First-principles data

1. NaCr2CmO8 in I-4m2: r²SCAN maximum spin moment within an atomic sphere 6.42 μ_B
2. MgFe6Sn6 in P6/mmm: r²SCAN maximum spin moment within an atomic sphere 2.69 μ_B, altermagnetic stabilisation energy, min E_other − min EAM -290 meV per magnetic atom
3. Na2PbMnBr6 in R3: r2SCAN+U+rVV10 maximum spin moment within an atomic sphere 4.56 μ_B
4. RaMnF4 in Cmc2_1: r2SCAN+U maximum spin moment within an atomic sphere 4.20 μ_B, altermagnetic stabilisation energy, min E_other − min EAM -8.7 meV per magnetic atom
5. NH4Fe(HPO3)2 in P6_3mc: r2SCAN+U+rVV10 maximum spin moment within an atomic sphere 4.09 μ_B, altermagnetic stabilisation energy, min E_other − min EAM -9.6 meV per magnetic atom
6. KHgUBr6 in P-31c: r2SCAN+U maximum spin moment within an atomic sphere 1.36 μ_B
7. CaMn2Ga9 in P6/mmm: r²SCAN maximum spin moment within an atomic sphere 2.31 μ_B
8. RbFeCr2O8 in Pnma: r2SCAN+U maximum spin moment within an atomic sphere 3.99 μ_B, altermagnetic stabilisation energy, min E_other − min EAM -2.5 meV per magnetic atom
9. Ca2MnRh3As4 in P-4m2: r²SCAN maximum spin moment within an atomic sphere 3.78 μ_B
10. Co2P5O15 in P2/c: r2SCAN+U maximum spin moment within an atomic sphere 2.86 μ_B, altermagnetic stabilisation energy, min E_other − min EAM -2.4 meV per magnetic atom
11. KNa3RuO5 in C2/m: r²SCAN maximum spin moment within an atomic sphere 0.86 μ_B
12. K4Cu3Cl10 in I4/mmm: r2SCAN+U maximum spin moment within an atomic sphere 0.47 μ_B
13. monoclinic ReO2 in P21/c: r²SCAN maximum spin moment within an atomic sphere 0.70 μ_B, altermagnetic stabilisation energy, min E_other − min EAM -36 meV per magnetic atom
14. Sc8MgZr2 in C2/m: r²SCAN maximum spin moment within an atomic sphere 0.54 μ_B
15. Gd2WO6 in P2_12_12_1: r²SCAN maximum spin moment within an atomic sphere 6.87 μ_B, average spin splitting in the highest 1 eV of occupied states 0.007 eV, mean spin splitting ⟨ΔEs⟩ of the empty bands (lowest 1 eV) 0.005 eV, altermagnetic stabilisation energy, min E_other − min EAM 0.1 meV per magnetic atom
16. Na4Cu3FeO8 in R-3m: r2SCAN+U maximum spin moment within an atomic sphere 4.01 μ_B
17. Cu2NiMn3(PO4)6 in P1: r2SCAN+U maximum spin moment within an atomic sphere 2.57 μ_B
18. Ca2CuRh3O8 in Cm: r2SCAN+U maximum spin moment within an atomic sphere 0.47 μ_B
19. Ti2PtZn2 in I4/mmm: r²SCAN maximum spin moment within an atomic sphere 0.73 μ_B
20. AgPbPuO5 in C2/c: r2SCAN+U maximum spin moment within an atomic sphere 1.15 μ_B, altermagnetic stabilisation energy, min E_other − min EAM -1.0 meV per magnetic atom
21. MnGeO4 in Cmmm: r2SCAN+U maximum spin moment within an atomic sphere 2.57 μ_B
22. Ti4Co5Zn in P4/mmm: r²SCAN maximum spin moment within an atomic sphere 1.44 μ_B
23. C6H14Cl2FeNO5 in P-1: r2SCAN+rVV10 maximum spin moment within an atomic sphere 3.86 μ_B
24. Ac2PuH8 in Immm: r²SCAN maximum spin moment within an atomic sphere 4.59 μ_B